Computed values

Formula	Symmetry	Functional	Result
CuPdS6	P-1, no. 2	r²SCAN+rVV10	hull distance 83 meV per atom; atomization energy per atom 3.51 eV atom⁻¹; density of states at the Fermi energy 0.24 per eV per atom; unenhanced Sommerfeld coefficient γ 4.48 mJ/(mol K²); theoretical density 3.86 g/cm^3
InZn12	I4/mmm, no. 139	DFT (r2SCAN)	hull distance 70 meV per atom; atomization energy per atom 1.47 eV atom⁻¹; density of states at the Fermi energy 0.30 per eV per atom; unenhanced Sommerfeld coefficient γ 9.2 mJ/(mol K²); theoretical density 7.34 g/cm^3
Ir4Si3VY2	P-4m2, no. 115	DFT (r2SCAN)	hull distance 0.0 meV per atom; atomization energy per atom 6.62 eV atom⁻¹; density of states at the Fermi energy 0.53 per eV per atom; unenhanced Sommerfeld coefficient γ 12.6 mJ/(mol K²); theoretical density 10.72 g/cm^3; formation energy with SOC -1.068 eV atom⁻¹
Ca2GaGe4Pd3	P-4m2, no. 115	DFT (r2SCAN)	hull distance 44 meV per atom; atomization energy per atom 4.11 eV atom⁻¹; density of states at the Fermi energy 0.41 per eV per atom; unenhanced Sommerfeld coefficient γ 9.7 mJ/(mol K²); theoretical density 6.68 g/cm^3
Zr5Pb3Ge	P63/mcm	DFT (r2SCAN)	hull distance 0.0 meV per atom; atomization energy per atom 5.11 eV atom⁻¹; density of states at the Fermi energy 0.56 per eV per atom; unenhanced Sommerfeld coefficient γ 11.79 mJ/(mol K²); theoretical density 9.56 g/cm^3; formation energy with SOC -0.584 eV atom⁻¹
Sr2In2Sn	C2/m	DFT (r2SCAN)	hull distance 98 meV per atom; atomization energy per atom 2.92 eV atom⁻¹; density of states at the Fermi energy 0.28 per eV per atom; unenhanced Sommerfeld coefficient γ 3.30 mJ/(mol K²); theoretical density 5.18 g/cm^3; formation energy with SOC -0.597 eV atom⁻¹
BaPtAs2	Cm	r²SCAN+rVV10	hull distance 91 meV per atom; atomization energy per atom 4.52 eV atom⁻¹; density of states at the Fermi energy 0.11 per eV per atom; unenhanced Sommerfeld coefficient γ 1.00 mJ/(mol K²); theoretical density 7.73 g/cm^3; formation energy with SOC -0.888 eV atom⁻¹
Co3Pt2	Fdd2, no. 43	DFT (r2SCAN)	hull distance 98 meV per atom; atomization energy per atom 5.14 eV atom⁻¹; density of states at the Fermi energy 0.78 per eV per atom; unenhanced Sommerfeld coefficient γ 9.25 mJ/(mol K²); theoretical density 14.51 g/cm^3; formation energy with SOC -0.021 eV atom⁻¹
Ce3K3PuSe8	R-3m, no. 166	r²SCAN+rVV10	hull distance 25 meV per atom; atomization energy per atom 4.67 eV atom⁻¹; density of states at the Fermi energy 1.07 per eV per atom; unenhanced Sommerfeld coefficient γ 37.9 mJ/(mol K²); theoretical density 4.84 g/cm^3; formation energy with SOC -1.929 eV atom⁻¹
Li2NaNp2O7	I4/mmm, no. 139	DFT (r2SCAN)	hull distance 97 meV per atom; atomization energy per atom 5.50 eV atom⁻¹; density of states at the Fermi energy 0.22 per eV per atom; unenhanced Sommerfeld coefficient γ 6.2 mJ/(mol K²); theoretical density 6.51 g/cm^3; formation energy with SOC -2.808 eV atom⁻¹
Ag3Bi2Pd4	P-3m1, no. 164	DFT (r2SCAN)	hull distance 47 meV per atom; atomization energy per atom 3.43 eV atom⁻¹; density of states at the Fermi energy 0.34 per eV per atom; unenhanced Sommerfeld coefficient γ 7.11 mJ/(mol K²); theoretical density 11.88 g/cm^3; formation energy with SOC -0.094 eV atom⁻¹
AlCoY	Pnma, no. 62	DFT (r2SCAN)	hull distance 5 meV per atom; atomization energy per atom 4.53 eV atom⁻¹; density of states at the Fermi energy 0.69 per eV per atom; unenhanced Sommerfeld coefficient γ 4.86 mJ/(mol K²); theoretical density 5.26 g/cm^3
GeHf2P	P63/mmc, no. 194	DFT (r2SCAN)	hull distance 22 meV per atom; atomization energy per atom 6.04 eV atom⁻¹; density of states at the Fermi energy 0.54 per eV per atom; unenhanced Sommerfeld coefficient γ 5.12 mJ/(mol K²); theoretical density 10.03 g/cm^3; formation energy with SOC -1.042 eV atom⁻¹
Ce2GaN5Nb	Cmc21, no. 36	DFT (r2SCAN)	hull distance 71 meV per atom; atomization energy per atom 5.84 eV atom⁻¹; density of states at the Fermi energy 0.34 per eV per atom; unenhanced Sommerfeld coefficient γ 7.29 mJ/(mol K²); theoretical density 7.50 g/cm^3
Am3Mn4O12Y	Pm, no. 6	r²SCAN+U	hull distance 17 meV per atom; density of states at the Fermi energy 0.03 per eV per atom; unenhanced Sommerfeld coefficient γ 1.6 mJ/(mol K²); theoretical density 8.63 g/cm^3; formation energy with SOC -2.818 eV atom⁻¹
AuIr3Y4	P4/mmm, no. 123	DFT (r2SCAN)	hull distance 23 meV per atom; atomization energy per atom 6.03 eV atom⁻¹; density of states at the Fermi energy 0.50 per eV per atom; unenhanced Sommerfeld coefficient γ 9.36 mJ/(mol K²); theoretical density 11.34 g/cm^3; formation energy with SOC -0.855 eV atom⁻¹
CaKO8Ru2	P-3m1, no. 164	DFT (r2SCAN)	hull distance 72 meV per atom; atomization energy per atom 4.64 eV atom⁻¹; density of states at the Fermi energy 0.72 per eV per atom; unenhanced Sommerfeld coefficient γ 20.3 mJ/(mol K²); theoretical density 3.03 g/cm^3
IrNiO6Te	P-31c, no. 163	r²SCAN+U	hull distance 91 meV per atom; density of states at the Fermi energy 0.31 per eV per atom; unenhanced Sommerfeld coefficient γ 6.57 mJ/(mol K²); theoretical density 7.91 g/cm^3; formation energy with SOC -1.075 eV atom⁻¹
Cl8Fe2Fr3	C2/m, no. 12	r²SCAN+U+rVV10	hull distance 47 meV per atom; density of states at the Fermi energy 0.77 per eV per atom; unenhanced Sommerfeld coefficient γ 23.5 mJ/(mol K²); theoretical density 4.09 g/cm^3; formation energy with SOC -1.676 eV atom⁻¹
CoCuGaZn	P4mm, no. 99	DFT (r2SCAN)	hull distance 73 meV per atom; atomization energy per atom 3.31 eV atom⁻¹; density of states at the Fermi energy 0.34 per eV per atom; unenhanced Sommerfeld coefficient γ 3.20 mJ/(mol K²); theoretical density 8.70 g/cm^3
Co5Ga4In	P4/mmm, no. 123	DFT (r2SCAN)	hull distance 50 meV per atom; atomization energy per atom 3.84 eV atom⁻¹; density of states at the Fermi energy 0.26 per eV per atom; unenhanced Sommerfeld coefficient γ 6.0 mJ/(mol K²); theoretical density 9.23 g/cm^3
Pt2ScSr	P4/mmm, no. 123	DFT (r2SCAN)	hull distance 50 meV per atom; atomization energy per atom 5.36 eV atom⁻¹; density of states at the Fermi energy 0.51 per eV per atom; unenhanced Sommerfeld coefficient γ 4.80 mJ/(mol K²); theoretical density 10.39 g/cm^3; formation energy with SOC -1.015 eV atom⁻¹
Y3RuPd2	P4/mmm	DFT (r2SCAN)	hull distance 11 meV per atom; atomization energy per atom 5.22 eV atom⁻¹; density of states at the Fermi energy 0.44 per eV per atom; unenhanced Sommerfeld coefficient γ 6.18 mJ/(mol K²); theoretical density 7.75 g/cm^3
AgAuBaSb2	P4/nmm, no. 129	r²SCAN+rVV10	hull distance 0.0 meV per atom; atomization energy per atom 3.60 eV atom⁻¹; density of states at the Fermi energy 0.36 per eV per atom; unenhanced Sommerfeld coefficient γ 4.20 mJ/(mol K²); theoretical density 8.56 g/cm^3; formation energy with SOC -0.642 eV atom⁻¹
Ir3MnZr4	I4/mmm, no. 139	DFT (r2SCAN)	hull distance 114 meV per atom; atomization energy per atom 6.60 eV atom⁻¹; density of states at the Fermi energy 0.85 per eV per atom; unenhanced Sommerfeld coefficient γ 16.00 mJ/(mol K²); theoretical density 11.45 g/cm^3; formation energy with SOC -0.678 eV atom⁻¹
Mn2Pd2Pt	Immm, no. 71	DFT (r2SCAN)	hull distance 35 meV per atom; atomization energy per atom 4.61 eV atom⁻¹; density of states at the Fermi energy 0.41 per eV per atom; unenhanced Sommerfeld coefficient γ 4.85 mJ/(mol K²); theoretical density 11.6 g/cm^3; formation energy with SOC -0.529 eV atom⁻¹
BCo2Ga2Y	P4/mmm, no. 123	DFT (r2SCAN)	hull distance 19 meV per atom; atomization energy per atom 4.71 eV atom⁻¹; density of states at the Fermi energy 0.37 per eV per atom; unenhanced Sommerfeld coefficient γ 5.16 mJ/(mol K²); theoretical density 7.08 g/cm^3
AgFePd2	R3m, no. 160	DFT (r2SCAN)	hull distance 56 meV per atom; atomization energy per atom 4.00 eV atom⁻¹; density of states at the Fermi energy 0.55 per eV per atom; unenhanced Sommerfeld coefficient γ 5.20 mJ/(mol K²); theoretical density 10.46 g/cm^3
Pd16Se7	I-43m, no. 217	DFT (r2SCAN)	hull distance 22 meV per atom; atomization energy per atom 3.86 eV atom⁻¹; density of states at the Fermi energy 0.69 per eV per atom; unenhanced Sommerfeld coefficient γ 37.3 mJ/(mol K²); theoretical density 9.45 g/cm^3
Cu3GeSe2S2	Fmm2	DFT (r2SCAN)	hull distance 5 meV per atom; atomization energy per atom 3.68 eV atom⁻¹; density of states at the Fermi energy 0.56 per eV per atom; unenhanced Sommerfeld coefficient γ 10.48 mJ/(mol K²); theoretical density 5.18 g/cm^3
Al3IrTi	Pm-3m, no. 221	DFT (r2SCAN)	hull distance 82 meV per atom; atomization energy per atom 5.22 eV atom⁻¹; density of states at the Fermi energy 0.51 per eV per atom; unenhanced Sommerfeld coefficient γ 6.00 mJ/(mol K²); theoretical density 6.94 g/cm^3; formation energy with SOC -0.700 eV atom⁻¹
In5Ti6Zn	Cmmm, no. 65	DFT (r2SCAN)	hull distance 6 meV per atom; atomization energy per atom 3.73 eV atom⁻¹; density of states at the Fermi energy 0.34 per eV per atom; unenhanced Sommerfeld coefficient γ 9.6 mJ/(mol K²); theoretical density 6.89 g/cm^3